Calculated properties

| formula | symmetry | case | functional | remark | result | measured |
|---|---|---|---|---|---|---|
| iridium palladium germanide (IrPdGe) | P4/nmm, no. 129 | - | LDA | - | density of states within about 0.2 eV of the Fermi level 0.665 states/eV per atom | - |
| CuAu₂AgIn intermetallic | P3m1, no. 156 | - | PBEsol | - | density of states within about 0.2 eV of the Fermi level 0.304 states/eV per atom | - |
| WRu₂Pt intermetallic | Amm2, no. 38 | -3% biaxial strain in the (001) plane | WC | - | density of states within about 0.2 eV of the Fermi level 0.736 states/eV per atom | - |
| NbCo4Ti5 | P4/mmm | at 9 GPa | LDA | - | density of states within about 0.2 eV of the Fermi level 1.187 states/eV per atom; largest spin moment on one atom 0.000 μB | - |
| CaCuBi intermetallic | P-62m, no. 189 | (10-10) facet, 12.4 Å film | PBEsol | - | density of states within about 0.2 eV of the Fermi level 0.104 states/eV per atom | - |
| CoPt3 | Pm-3m | - | HSE06 | - | density of states within about 0.2 eV of the Fermi level 0.494 states/eV per atom; spin polarisation near the Fermi level 1.36 %; largest spin moment on one atom 2.479 μB | ordered moment = 1.64 μB (L1_2 ordered, for Co, bulk, chemically ordered, polarized neutron scattering) |
| Ni₄Au₂Ag₃ intermetallic | C2/m, no. 12 | - | PBEsol | - | density of states within about 0.2 eV of the Fermi level 1.171 states/eV per atom; spin polarisation near the Fermi level -43.78 %; largest spin moment on one atom 0.207 μB | - |
| PdAl2 | Fm-3m | at 16 GPa | r2SCAN+D3(BJ)-ATM | - | density of states within about 0.2 eV of the Fermi level 0.342 states/eV per atom; mean Fermi velocity 11.43 10⁵ m/s | - |
| BaAg2Al | R-3m | (10-10) surface, 7.9 Å film | r2SCAN+D3(BJ) | - | density of states within about 0.2 eV of the Fermi level 0.597 states/eV per atom | - |
| lanthanum iridium antimonide (LaIrSb) | I4₁md, no. 109 | - | PBEsol | - | density of states within about 0.2 eV of the Fermi level 0.474 states/eV per atom; shear modulus (Hill average) 32.81 GPa; Young's modulus (Hill average) 89.58 GPa; elastic constant C11 141.3 GPa; elastic constant C12 85.80 GPa; elastic constant C13 92.69 GPa | - |
| VPdAu intermetallic | Pmmm, no. 47 | - | HSEsol | - | density of states within about 0.2 eV of the Fermi level 0.404 states/eV per atom | - |
| PdNi₃Sn₃ intermetallic | Cm, no. 8 | - | r²SCAN | - | density of states within about 0.2 eV of the Fermi level 0.525 states/eV per atom | - |
| Ag₃Al₅ intermetallic | P-6m2, no. 187 | - | rSCAN | doubtful | density of states within about 0.2 eV of the Fermi level 0.318 states/eV per atom | - |
| PdNi2InSb | P3m1 | at 2.5 GPa | AM05 | - | density of states within about 0.2 eV of the Fermi level 0.517 states/eV per atom | - |
| La2Rh | R-3m | -0.8% biaxial strain in the (0001) plane | LDA | doubtful: it relaxed to a cell whose proportions differ from the given one's by over 8% | density of states within about 0.2 eV of the Fermi level 0.975 states/eV per atom; mean Fermi velocity 4.058 10⁵ m/s; energy relative to the unstrained cell 0.615 meV/atom; mean in-plane stress, positive in tension -0.446 GPa | - |
| rock-salt ScSe | Fm-3m | +0.75% biaxial strain in the (110) plane | PBEsol | - | density of states within about 0.2 eV of the Fermi level 0.599 states/eV per atom; mean Fermi velocity 6.603 10⁵ m/s; energy relative to the unstrained cell 1.139 meV/atom; mean in-plane stress, positive in tension 1.189 GPa | - |
| Ni₂PtAl₃ intermetallic | P3m1, no. 156 | +1% biaxial strain in the (10-10) plane | r2SCAN+SOC | - | density of states within about 0.2 eV of the Fermi level 0.466 states/eV per atom | - |
| Ti6In2O | P-3m1 | - | PBEsol | - | density of states within about 0.2 eV of the Fermi level 1.109 states/eV per atom | - |
| hafnium tantalum vanadium carbide (Hf₂TaVC₄) | Cmmm, no. 65 | on the lattice of Hf2TaNbC4 | v2-sregTM | - | density of states within about 0.2 eV of the Fermi level 0.437 states/eV per atom | - |
| MgLa2N2 | I4/mmm | (100) surface, 9.3 Å film | r2SCAN+SOC | - | density of states within about 0.2 eV of the Fermi level 0.475 states/eV per atom | - |
| PtCoGe₂Si₂ | R-3m, no. 166 | - | r²SCAN | - | density of states within about 0.2 eV of the Fermi level 0.215 states/eV per atom; Drude plasma energy (mean over directions) 4.758 eV; Drude plasma energy (in the basal plane) 5.047 eV; Drude plasma energy (along c) 4.118 eV; resistivity times mean free path, ρλ (mean over directions) 17.48 10⁻¹⁶ Ω m²; resistivity times mean free path, ρλ (in the basal plane) 15.68 10⁻¹⁶ Ω m² | - |
| zinc silicide (ZnSi) | R-3m, no. 166 | on the lattice of ZnAl | BEEF-vdW | - | density of states within about 0.2 eV of the Fermi level 0.403 states/eV per atom; Drude plasma energy (mean over directions) 11.37 eV; Drude plasma energy (in the basal plane) 11.46 eV; Drude plasma energy (along c) 11.18 eV; resistivity times mean free path, ρλ (mean over directions) 5.524 10⁻¹⁶ Ω m²; resistivity times mean free path, ρλ (in the basal plane) 5.430 10⁻¹⁶ Ω m² | - |
| KHfS2 | R-3m | - | r²SCAN | - | density of states within about 0.2 eV of the Fermi level 0.367 states/eV per atom; mean Fermi velocity 5.717 10⁵ m/s; shear modulus (Hill average) 41.40 GPa; Young's modulus (Hill average) 102.4 GPa; elastic constant C11 128.6 GPa; elastic constant C12 31.74 GPa | - |
| Au₅Al₃ intermetallic | P4/mmm, no. 123 | - | WC | - | density of states within about 0.2 eV of the Fermi level 0.266 states/eV per atom | - |